Simulation summary

compound  symmetry  theory  ωp [eV]  rms Fermi velocity ⟨v_F²⟩^(1/2) [×10⁵ m/s]  product of resistivity and mean free path [×10⁻¹⁶ Ω m²]  smallest principal plasma frequency [eV]  highest plasma frequency ωp in any direction [eV]  figure of merit ρλ along the optimal transport axis [×10⁻¹⁶ Ω m²]
ScRuSn4  I4/mcm  DFT-r2SCAN  2.38  3.30  30.6  2.26  2.61  27.3
VRu4Si3  P4/mmm  DFT-r2SCAN  1.68  3.03  65.1  0.57  2.02  46.6
PdAu5Bi4  I4  DFT-r2SCAN  5.13  7.30  14.5  4.61  6.05  10.7
Y2Mg2Co  C2/c  DFT-r2SCAN  2.19  2.58  28.2  1.90  2.48  22.2
SrIn2GeSi  P3m1  DFT-r2SCAN  1.50  5.09  126  1.17  1.63  113
WMo2  P-3m1  DFT-r2SCAN  7.85  8.81  7.36  7.76  8.02  7.01
Zr3NiRhIrAl3  P-6  DFT-r2SCAN  3.29  3.86  19.2  1.74  5.14  8.23
Y8RhAg2  C2/m  DFT-r2SCAN  1.82  2.25  35.5  1.64  1.96  31.9
Sr2IO6  P4/mnc  DFT-r2SCAN  0.46  1.07  277  0.40  0.48  269
Ir7Sn4B3  P63/m  DFT-r2SCAN  2.46  2.94  28.2  2.15  2.98  20.4
Sr2InGa3Al4  P-4m2  DFT-r2SCAN  4.25  8.28  24.9  1.65  5.07  17.8
Sc3NiRh2In3  P-62m  DFT-r2SCAN  3.62  3.87  16.0  3.28  4.22  12.9